DFT results

trigonal NaNiIO6 (P312) / r2SCAN / largest shear thickness coupling k2 1.0 % / largest clamped film e31f 0.35 C/m² / largest harvesting figure 1.4 GPa
triclinic (N2H6)2(N2H5)2(P6O18) (P-1) / r2SCAN+rVV10 shifted to the HSE06 gap / onset of direct absorption at 1 per μm 8.02 eV / theoretical onset above band gap 1.03 eV / onset of direct absorption at 10 per μm 8.97 eV / direct absorption at 589 nm 0.00 per μm / efficiency of an ideal solar cell 0.5 μm thick by direct absorption 0.0 %
tetragonal ordered BaHf0.25Ti0.75O3 (I4mm), Hf 4f7/2 core-level photoemission / HSE06 / binding energy from the valence band top 13.46 eV
triclinic Li5Nb6O18 (P1) / HSE06 / magnetic moment 0.00 μB/atom
ZrNbO4 (C2/m) / r2SCAN + spin-orbit coupling / valence spin splitting 0.00 meV / valence spin splitting coefficient α 0.00 eV Å / conduction spin splitting 0.00 meV / conduction spin splitting coefficient α 0.00 eV Å
orthorhombic Ca2PdZn2(001) surface (Immm), top layer Ca, then PdZn2 / r2SCAN / tensile surface stress averaged over directions 0.7 N/m
monoclinic Ba8In2P (C2/m) / r2SCAN / elastic constant (C46) 1.0 GPa
tetragonal Cu2BeGeTe4 (I-4) / HSE06 + spin-orbit coupling / undoped Seebeck coefficient (300 K) -148 μV/K / undoped Seebeck coefficient (600 K) -79 μV/K / undoped Seebeck coefficient (900 K) -30 μV/K
tetragonal AgIn3P2Te2 (P-4m2) / r2SCAN+rVV10 / distance to the next valence band 0.00 eV
cubic Cs2TlMoF6 (Fm-3m) / r2SCAN+U / magnetic moment 0.30 μB/atom
monoclinic Ca2TaWO6 (P21/c) / r2SCAN+U / electron mass (normal to the ab plane) 1.1 m_e / electron mass (along a) 5.3 m_e / electron mass (along b) 6.3 m_e
orthorhombic KLaTi2O6 (Amm2), fixed KLaHf2O6 cell / PBEsol / mean distance to the nearest neighbour 2.042 Å / mean distance from the Ti site to its 6 nearest neighbours 2.064 Å
orthorhombic ordered ZnSn0.5Si0.5N2 (Pmn21) / r2SCAN / strongest Raman line 654 cm-1 / strongest Raman line percent of area 32 / strongest Raman line efficiency 360 ×10⁻⁹ per cm per sr / total Raman efficiency 1100 ×10⁻⁹ per cm per sr / mean electronic permittivity 5.61
film of Cs2PtCl6(110) (Fm-3m) on BaTiO3(110) (P4mm) / r2SCAN+rVV10 / work of separation 0.49 J/m² / shortest distance across 2.89 Å / interface dipole -0.15 eV
YRhBi (F-43m) / r2SCAN / interband ε2 (3 eV) 8.6 / interband ε2 (5 eV) 12
monoclinic Y6BiSb3As2 (C2/m) / r2SCAN+rVV10 / volume 28.1 Å³/atom
tetragonal YCr4C4(130) surface (I4/m), top layer Cr, then CrC / r2SCAN / work function 3.69 eV
InAlS3 (P63/mmc), -1% biaxial strain in the (10-10) plane / PBEsol / electron effective mass 0.15 m_e
monoclinic RuSbS (P21/c), p-type transport / r2SCAN + spin-orbit coupling (remark: The undoped crystal's own electrons and holes change the coefficient by 10 μV/K or more up to 10¹⁹ per cm³ at 900 K, and the second set's often at heavier doping and lower temperature too. Those values hang on the gap, and on giving electrons and holes the same relaxation time. r2SCAN usually makes a gap too narrow. HSE06 gives these bands a gap of 1.49 eV) / Seebeck coefficient at 600 K (doping 1e+18 per cm³) 757 μV/K / Seebeck coefficient at 600 K (doping 1e+19 per cm³) 559 μV/K / Seebeck coefficient at 600 K (doping 1e+20 per cm³) 363 μV/K / Seebeck coefficient at 600 K (doping 1e+21 per cm³) 177 μV/K
CdBi2 (I4122) / r2SCAN+rVV10 / bulk modulus 32 GPa
SrNb7O9 (P4/mmm) / r2SCAN / elastic constant (C11) 496 GPa / elastic constant (C12) 96.9 GPa / elastic constant (C13) 102 GPa / elastic constant (C33) 369 GPa / elastic constant (C44) 92.1 GPa / elastic constant (C66) 119 GPa
film of ZrSi2(010) (Cmcm) on BaTiF6(10-10) (R-3m) / r2SCAN+rVV10 / shortest distance across 2.14 Å
MoMnSi (P-62m) / r2SCAN / electrons per atom (filled shells, Mo 4d) 5.5 / band centre from the Fermi level (filled shells, Mo 4d) -2.86 eV / electrons per atom (filled shells, Mn 3d) 5.8 / band centre from the Fermi level (filled shells, Mn 3d) -2.78 eV / electrons per atom (filled shells, Si 3p) 3.0 / band centre from the Fermi level (filled shells, Si 3p) -4.32 eV
Pd6In3Hf2Ga (Cmmm) / HSE12s / volume 17.3 Å³/atom